GGA-PBEsol gives orthorhombic AuGa2SnSr [Imm2] a unit cell volume of 226.6 Å³, a number of atoms in the cell of 10 and a volume per atom of 22.66 Å³.

LDA gives rhombohedral STeY2 [R-3m] a unit cell volume (hexagonal axes, 12 atoms) of 280.8 Å³ and a volume per atom of 23.40 Å³.

OFR2 gives hexagonal AlMoNi2 [P63/mmc] a unit cell volume (8 atoms) of 101.8 Å³ and a volume per atom of 12.73 Å³.

r2SCAN+rVV10 predicts that triclinic C17H13NOS2 [P-1] has a unit cell volume of 687.5 Å³, a number of formula units Z of 2 and a volume per atom of 10.11 Å³.

SevenNet-l3i5 (machine-learned potential) predicts that tetragonal MgMo2Rh3 [P4/mmm] has a unit cell volume of 91.18 Å³ and a number of atoms in the cell of 6.

rev-vdW-DF2 gives monoclinic Ga2Mg2S5 [C2/m] a unit cell volume (Z = 2) of 362.4 Å³.

SevenNet-l3i5 (machine-learned potential) predicts that triclinic AgCuGa2SSeTe2 [P1] has a unit cell volume of 207.8 Å³, a number of atoms in the cell of 8 and a volume per atom of 25.97 Å³.

GGA-PBEsol gives trigonal AlHf2MgNi4 [P312] a unit cell volume (24 atoms) of 345.7 Å³.

r2SCAN+D3 gives monoclinic Cs2P2Se6Sn [P21/c] a unit cell volume (Z = 4) of 1459 Å³.

PET-OMat-S (machine-learned potential) predicts that Fe2RuB3 [R32] has a unit cell volume (hexagonal axes, Z = 3) of 159.2 Å³.

r2SCAN+rVV10 predicts that GeSi2S6 [C2/c] has a unit cell volume (Z = 4) of 798.1 Å³ and a volume per atom of 22.17 Å³.

HSE06 predicts that orthorhombic Br4KTl [Pnna] has a unit cell volume of 939.4 Å³ and a number of atoms in the cell of 24.